{"compound": "Hg2CdS3", "space_group": "Imm2", "method": "PET-OMat-S (machine-learned potential)", "unit-cell volume (Z = 2) [Å³]": 320.3}
{"compound": "Mg2Cd6Se5Te3", "space_group": "P3m1", "method": "DFT-PBEsol", "unit-cell volume (16 atoms) [Å³]": 479.9}
{"compound": "Ti5P3", "space_group": "P6_3/mcm", "method": "DFT-PBEsol", "unit-cell volume [Å³]": 224.6, "number of atoms in the cell": 16}
{"compound": "TiPtZn", "space_group": "P-3m1", "method": "MACE-MPA-0 (machine-learned potential)", "unit-cell volume [Å³]": 93.06, "number of atoms in the cell": 6}
{"compound": "Co3HfMgCaNaSi3", "space_group": "P4/nmm", "method": "r2SCAN+rVV10", "unit-cell volume [Å³]": 355.8, "number of atoms in the cell": 20}
{"compound": "NbHf2Sb", "space_group": "P4/mmm", "method": "PET-OMat-S (machine-learned potential)", "unit-cell volume (Z = 1) [Å³]": 83.48}
{"compound": "Ag2Ga3", "space_group": "P-3m1", "method": "DFT-PBEsol", "unit-cell volume (Z = 1) [Å³]": 91.48, "volume per atom [Å³]": 18.30}
{"compound": "B2 OsTi", "method": "DFT-PBE", "unit-cell volume (2 atoms) [Å³]": 29.62}
{"compound": "CsGaSe2O8", "space_group": "C2/m", "method": "r2SCAN+rVV10", "unit-cell volume (Z = 2) [Å³]": 377.5, "volume per atom [Å³]": 15.73}
{"compound": "URbF6", "space_group": "Cmme", "method": "r2SCAN+rVV10", "unit-cell volume (32 atoms) [Å³]": 552.3}
{"compound": "Cs3SO4F", "space_group": "P-43m", "method": "r2SCAN+rVV10", "unit-cell volume [Å³]": 203.0, "number of atoms in the cell": 9, "volume per atom [Å³]": 22.55}
{"compound": "CrVCl4I2", "space_group": "C2/m", "method": "rVV10", "remark": "not the ground state", "unit-cell volume (Z = 2) [Å³]": 448.0}
{"compound": "Sc2InN3", "space_group": "I4/mmm", "method": "DFT (LDA)", "unit-cell volume [Å³]": 137.4, "number of atoms in the cell": 12}
{"compound": "Sr3UO6", "space_group": "R3", "method": "DFT-r2SCAN", "unit-cell volume (hexagonal axes, 30 atoms) [Å³]": 498.9, "volume per atom [Å³]": 16.63}
{"compound": "Si3GeSn2", "space_group": "F222", "method": "MACE-MPA-0 (machine-learned potential)", "unit-cell volume [Å³]": 486.7, "number of formula units Z": 4}
{"compound": "Cs2TlCrCl6", "space_group": "Fm-3m", "method": "r2SCAN+U+rVV10", "unit-cell volume (Z = 4) [Å³]": 1210}
{"compound": "CoMnO3", "space_group": "R-3", "method": "DFT-PBE", "unit-cell volume (hexagonal axes, Z = 6) [Å³]": 287.0}
{"compound": "TaInO4", "space_group": "P2_12_12", "method": "DFT-r2SCAN", "unit-cell volume [Å³]": 146.4, "number of formula units Z": 2, "volume per atom [Å³]": 12.20}
{"compound": "PtSnS", "space_group": "R3", "method": "DFT-r2SCAN", "unit-cell volume (hexagonal axes) [Å³]": 2820, "number of formula units Z": 48, "volume per atom [Å³]": 19.58}
{"compound": "Mg2RbCsSb2", "space_group": "P4mm", "method": "DFT-PBEsol", "unit-cell volume [Å³]": 206.3, "number of atoms in the cell": 6, "volume per atom [Å³]": 34.38}
{"compound": "SnPb2S3", "space_group": "Amm2", "method": "DFT-PBEsol", "unit-cell volume (Z = 4) [Å³]": 583.5, "volume per atom [Å³]": 24.31}
{"compound": "CuPdSr2", "space_group": "P6_3/mmc", "method": "r2SCAN+rVV10", "unit-cell volume [Å³]": 253.4, "number of atoms in the cell": 8, "volume per atom [Å³]": 31.68}
{"compound": "pyrite-type GeN2", "method": "DFT-r2SCAN", "unit-cell volume [Å³]": 102.4, "number of formula units Z": 4, "volume per atom [Å³]": 8.532}
{"compound": "Li2CoOS", "space_group": "Pmc21", "method": "DFT-r2SCAN", "unit-cell volume (Z = 2) [Å³]": 115.7}